Simulation summary

orthorhombic tridymite (silica) (C2221)
functional: r²SCAN
unit-cell volume (Z = 8): 357.7 Å³

PbCdTe2 (lead cadmium telluride) (P-6m2)
functional: LDA
unit-cell volume (Z = 2): 293.8 Å³

Cs3Sc3Ti2S10 (cesium scandium titanium sulfide) (Cm)
functional: rev-vdW-DF2
unit-cell volume: 945.4 Å³
number of atoms in the cell: 36

BaPbC4N4S4 (C2)
functional: r²SCAN
unit-cell volume: 571.8 Å³
number of formula units Z: 2

Pb2CdSn3Te6 (lead cadmium tin telluride) (P4/mmm)
functional: PBE
unit-cell volume (12 atoms): 400.5 Å³
volume per atom: 33.37 Å³

Ta3C2As2 (R-3m)
functional: r²SCAN
unit-cell volume (hexagonal axes, Z = 3): 300.3 Å³
volume per atom: 14.30 Å³

Cs2LiSiSe (P-42m)
functional: r²SCAN+rVV10
unit-cell volume: 658.4 Å³
number of formula units Z: 4

Li2HgBr4 (I-4)
functional: PBEsol
unit-cell volume: 396.1 Å³
number of atoms in the cell: 14

Ca2ZnNSb (P21/m)
functional: PET-OMAD-S (machine-learned potential)
unit-cell volume: 212.3 Å³
number of atoms in the cell: 10
volume per atom: 21.23 Å³

Cs2MoF5 (cesium molybdenum fluoride) (P4/mmm)
functional: r²SCAN
unit-cell volume (Z = 1): 182.9 Å³

intermetallic LaMgGa4 (P6/mmm)
functional: r²SCAN
unit-cell volume: 122.5 Å³
number of formula units Z: 1

Sc8AlInN10 (scandium aluminum indium nitride) (P-1)
functional: MS2
unit-cell volume: 225.7 Å³
number of formula units Z: 1

La3ScO6 (R-3)
functional: r²SCAN
unit-cell volume (hexagonal axes, 60 atoms): 990.5 Å³
volume per atom: 16.51 Å³

C10H7Sb3 (P-1)
functional: PET-OMat-S+D3(BJ) (machine-learned potential)
remark: doubtful: it relaxed to a cell whose proportions differ from the given one's by over 8%
unit-cell volume: 572.8 Å³
number of atoms in the cell: 40

Sn5GeN8 (R-3m)
functional: PBEsol
unit-cell volume (hexagonal axes): 532.7 Å³
number of formula units Z: 3

ordered Mg0.5Zn0.5O (P3m1)
functional: MACE-MPA-0 (machine-learned potential)
unit-cell volume: 49.04 Å³
number of atoms in the cell: 4

Mn3Al (Fm-3m)
functional: r²SCAN+rVV10
remark: not the ground state; doubtful
unit-cell volume: 230.4 Å³
number of atoms in the cell: 16
volume per atom: 14.40 Å³

ordered Cd0.5Zn0.5Te0.5Se0.5 (I212121)
functional: Stillinger-Weber (force field)
unit-cell volume: 448.3 Å³
number of atoms in the cell: 16

BaPb2SnTe4 (barium lead tin telluride) (P4/mmm)
functional: optB88-vdW
unit-cell volume: 295.5 Å³
number of formula units Z: 1

BaLaAgS3 (barium lanthanum silver sulfide) (Cmcm)
functional: r²SCAN
unit-cell volume: 634.0 Å³
number of atoms in the cell: 24

NbSi7C8 (P3m1)
functional: LDA
unit-cell volume (Z = 1): 169.5 Å³

wurtzite-stannite Cu2CdSiS4
functional: MACE-MPA-0 (machine-learned potential)
unit-cell volume: 315.3 Å³
number of atoms in the cell: 16

CuSiO3·H2O dioptase
functional: r²SCAN+D4
unit-cell volume (hexagonal axes, 144 atoms): 1416 Å³

intermetallic VAu2 (Cmcm)
functional: vdW-DF-cx
unit-cell volume (Z = 4): 192.1 Å³